Simulation summary

According to r²SCAN+rVV10, P63/mmc Ho(0001) on Ia-3 Dy2O3(110), fit 2 has a shortest distance across of 2.14 Å and an interface dipole of 2.32 eV.
At the DFT (r2SCAN) level, tetragonal Ba2Ag2NiO2Se2 (I4/mmm, No. 139) shows a volume of 19.8 Å³ per atom.
At the DFT (r2SCAN) level, V_Fe^0 in orthorhombic Fe2Pd6Cu (Fmmm, No. 69) (μ_Fe at the Fe-rich limit) shows a formation energy of 1.27 eV.
At the DFT (r2SCAN) level, MgNbFeIr (F-43m) shows a cohesive energy with spin-orbit coupling of 5.01 eV/atom.
At the rev-vdW-DF2 level, tetragonal VPd2Au (P4/mmm, No. 123) ([100] axis strained uniaxially by +1.5%) shows a lowest optical phonon at the zone centre (negative if imaginary) of 78.79 cm⁻¹.
According to r²SCAN+rVV10, a (010)-oriented surface of orthorhombic potassium thioarsenate (Pnma, No. 62) (top layer K, then S) has a tensile surface stress averaged over directions of 0.2 N/m.
At the hybrid DFT (HSE06) level, a random solid solution of SrSixGe1−xO3 (x = 0.625) (C2/c, No. 15) shows a theoretical band gap of 5.80 eV.
At the DFT (r2SCAN) level, tetragonal CePd2Ge2 (I4/mmm, No. 139) shows a width of hyperbolic range of 0.00 eV and a mean interband ε2 from 800 to 2500 nm of 33.